Q: What does HSE06 hybrid DFT give for PbFeO(BO₃) in Pnma?
A: The unit cell volume (28 atoms) is 376.0 Å³.

Q: What does MACE-MPA-0 (machine-learned potential) give for MgScRhPt in P4/nmm?
A: The unit cell volume is 129.7 Å³ and the number of atoms in the cell is 8.

Q: What does revPBE give for W4MoN5 in P-6m2?
A: The unit cell volume (10 atoms) is 104.4 Å³.

Task: estimate the DFT (PBEsol) result for Ga₆AlN₃As₄ in Imm2.
Answer: unit cell volume (28 atoms) 480.5 Å³

Q: What does rev-vdW-DF2 give for LiMg₂P₂ in I4/mmm?
A: The unit cell volume (Z = 2) is 197.4 Å³.

Task: estimate the DFT (PBE) result for PdNiSi in P6̄2m.
Answer: unit cell volume 115.0 Å³ and number of atoms in the cell 9

Q: What does r2SCAN meta-GGA give for HfZrCo₂ in Fm3̄m?
A: The unit cell volume is 259.5 Å³ and the number of formula units Z is 4.

Q: What does DFT (PBEsol) give for cubic BaNbO₃?
A: The unit cell volume is 67.60 Å³ and the number of formula units Z is 1.

Task: estimate the r2SCAN meta-GGA result for La₂ScAlO₆ in R3̄.
Answer: unit cell volume (hexagonal axes, Z = 3) 361.8 Å³

Task: estimate the r2SCAN meta-GGA result for V₃Mn₂ in R3̄m.
Answer: unit cell volume (hexagonal axes) 193.9 Å³, number of atoms in the cell 15 and volume per atom 12.93 Å³

Task: estimate the DFT (PBEsol) result for PtS in P42/mmc.
Answer: unit cell volume 73.22 Å³ and number of atoms in the cell 4

Task: estimate the HISS+SOC result for Ag₂Ni₃Zn in P4/mmm (remark: doubtful: it relaxed to a cell whose proportions differ from the given one's by over 8%).
Answer: unit cell volume 78.79 Å³, number of formula units Z 1 and volume per atom 13.13 Å³

Q: What does r2SCAN meta-GGA give for NaS (sodium disulfide) in P1̄?
A: The unit cell volume is 97.21 Å³ and the number of atoms in the cell is 4.

Q: What does r2SCAN+D3(BJ) give for Hg₃Te₂Cl₂ in I2₁3?
A: The unit cell volume (28 atoms) is 815.6 Å³.

Task: estimate the r2SCAN meta-GGA result for SrCu₃Ga₂ in P6/mmm.
Answer: unit cell volume 102.0 Å³ and number of formula units Z 1

Q: What does DFT (PBEsol) give for FeAl6Ge2 in P-62m?
A: The unit cell volume is 141.5 Å³ and the number of atoms in the cell is 9.

Q: What does DFT-LDA give for β-Mn-type Mo₃Al₂C?
A: The unit cell volume (24 atoms) is 311.5 Å³.

Task: estimate the PET-OMat-S (machine-learned potential) result for CdMgHg₂STe₃ in Aem2.
Answer: unit cell volume 1065 Å³, number of formula units Z 4 and volume per atom 33.28 Å³

Q: What does DFT (PBEsol) give for Sc₂TiC₂ in C2/m?
A: The unit cell volume (Z = 4) is 282.6 Å³.

Task: estimate the PET-OMat-S (machine-learned potential) result for FePtNi₂ in Pmmm.
Answer: unit cell volume 49.60 Å³, number of formula units Z 1 and volume per atom 12.40 Å³

Q: What does DFT (PBE) give for NiCuAl₃ in I4mm?
A: The unit cell volume is 136.3 Å³ and the number of formula units Z is 2.

Q: What does DFT (PBEsol) give for CuSiSbS in R3m?
A: The unit cell volume (hexagonal axes) is 255.4 Å³ and the number of formula units Z is 3.

Task: estimate the r2SCAN meta-GGA result for Ir₂ZrAl in I4/mmm.
Answer: unit cell volume (8 atoms) 126.3 Å³

Q: What does rev-vdW-DF2 give for WTaNbMo3 in Cmm2?
A: The unit cell volume is 195.9 Å³, the number of atoms in the cell is 12 and the volume per atom is 16.33 Å³.